Calculated properties

formula	space group	case	theory	result
PdGeTe₄	Cmc2₁	-	r2SCAN+rVV10	energy of exfoliation 24.1 meV Å⁻²; energy cost per atom of exfoliating a layer 87 meV atom⁻¹; Fermi-level DOS of the isolated layer 0.38 per eV per atom; single-layer work function Φ 4.40 eV; monolayer thickness between outermost atomic centers 6.04 Å
Zn₁₂Mg	I4/mmm	-	r²SCAN	L* value 92; a* (CIELAB colour) 0.00; CIELAB b* -1; C*ab 1
CuIrZr₂	Pmc2₁	-	r²SCAN	real part of the dielectric constant at a wavelength of 633 nm 1.3; imaginary part of the dielectric constant at a wavelength of 633 nm 23
Na2UO4	Pbam	-	r²SCAN	bulk modulus 65 GPa
SnZn₂Te₄	P4̄2m	T = 600 K	r2SCAN+rVV10	third-order anharmonic force in classically sampled thermal configurations as a percent of the harmonic force 28; percent of heat-carrying phonon scattering due to four-phonon processes 19; percent of lattice heat conduction due to interband phonon tunneling 4
Ti₂RbBr₆	C2/m	-	r2SCAN+U+rVV10	electron density-of-states effective mass 3.1 m₀; 300 K effective density of conduction-band states NC 1.3e+20 per cm³; E(next same-spin CB) − E(lowest CB) 0.89 eV; E_CBM(opposite spin) − E_CBM 1.69 eV; mh 3.9 m₀; density-of-states mass md* for holes 6.1 m₀
TaCuGa2	P4/mmm	-	r²SCAN	ρ 10.96 g/cc; decomposition energy ΔEd (compound minus competing phases) 40 meV atom⁻¹; crystal binding energy relative to isolated atoms 4.56 eV/atom; D(EF) 0.20 per eV per atom
copper gallium diselenide (101) with a Rb₂P₃ (111) overlayer	-	-	r2SCAN+rVV10 with HSE06 band edges	valence band offset ΔEv (positive if lower in CuGaSe₂) 1.43 eV; conduction band offset ΔEc (positive if lower in CuGaSe₂) 1.42 eV